Simulation summary

We ran HSE06 on Pt2Ni2Cu3Ru (space group Fmmm) and found that its unit cell volume (32 atoms) is 403.0 Å³.

When Rb2AuCl (space group R3m) is calculated with PBEsol, the unit cell volume (hexagonal axes, 12 atoms) is 449.5 Å³.

When Al4Hf3C6 (space group R-3m, #166) is calculated with r2SCAN, the unit cell volume (hexagonal axes) is 464.3 Å³ and the number of atoms in the cell is 39.

We ran PW91 on rutile-type TaO2 and found that its unit cell volume (6 atoms) is 71.71 Å³.

We ran HSE06 on NaCuHgGeSSe3 (space group P1) and found that its unit cell volume is 200.4 Å³, its number of atoms in the cell is 8 and its volume per atom is 25.06 Å³.

When matlockite-type BaFBr (space group P4/nmm) is calculated with PBEsol, the unit cell volume (Z = 2) is 146.5 Å³.

When ZnInAsSe (space group R3m, #160) is calculated with HSE06, the unit cell volume (hexagonal axes, 12 atoms) is 312.1 Å³ and the volume per atom is 26.00 Å³.

When GaN (space group P42/mnm) is calculated with HSE06, the unit cell volume (8 atoms) is 95.12 Å³.

When CdHe2TiF6 (space group Fm-3m, #225) is calculated with PBEsol, the unit cell volume is 548.3 Å³ and the number of atoms in the cell is 40.

We ran r2SCAN on Zn3Ge3N4 (space group P1, #1) and found that its unit cell volume (80 atoms) is 1033 Å³ and its volume per atom is 12.91 Å³.

When Hg5S3SeTe (space group R3m, #160) is calculated with Stillinger-Weber (force field), the unit cell volume (hexagonal axes) is 815.0 Å³ and the number of formula units Z is 3.

We ran r2SCAN on Zr2IrP (space group P21/m) and found that its unit cell volume is 145.4 Å³, its number of atoms in the cell is 8 and its volume per atom is 18.18 Å³.

When Cs6OI4 (space group R-3c, #167) is calculated with PBE, the unit cell volume (hexagonal axes) is 3503 Å³, the number of atoms in the cell is 66 and the volume per atom is 53.08 Å³.

When TiIrZnCu (space group F-43m) is calculated with PET-OMAD-S (machine-learned potential), the unit cell volume (16 atoms) is 217.4 Å³ and the volume per atom is 13.59 Å³.

When Li2AuCl3 (space group R-3m, #166) is calculated with r²SCAN+D4, the unit cell volume (hexagonal axes) is 349.2 Å³ and the number of atoms in the cell is 18.

We ran r2SCAN on Sc2Si (space group Pmma, #51) and found that its unit cell volume is 979.2 Å³ and its number of atoms in the cell is 48.